TaWMoP3 (space group P3m1) was studied in DFT-PBEsol, where its ρ0λ within the basal plane equals 13.92 10⁻¹⁶ Ω m², its ρλ along the c-axis equals 10.83 10⁻¹⁶ Ω m², its Poisson's ratio (Voigt–Reuss–Hill average) equals 0.254, its vL (polycrystal) equals 6.328 km s⁻¹, its isotropic aggregate VS equals 3.633 km s⁻¹ and its elastic-constant Debye temperature TD equals 491.7 K.
AgAu3 (space group P-3m1) was studied in DFT-PBEsol, where its ρ0λ within the basal plane equals 8.121 10⁻¹⁶ Ω m² and its ρλ along the c-axis equals 11.08 10⁻¹⁶ Ω m².
hcp Sc (space group P63/mmc) was studied in DFT-PBE, where its ρ0λ within the basal plane equals 14.15 10⁻¹⁶ Ω m² and its ρλ along the c-axis equals 5.261 10⁻¹⁶ Ω m².
Within DFT-PBEsol, γ-TiCu (under biaxial strain of +3% in the (001) plane, other dimensions fixed) is found to have a ρ0λ within the basal plane of 10.08 10⁻¹⁶ Ω m², a ρλ along the c-axis of 15.97 10⁻¹⁶ Ω m², an E(ε) − E(0) of 22.75 meV atom⁻¹ and an average in-plane stress (tensile positive) of 8.252 GPa.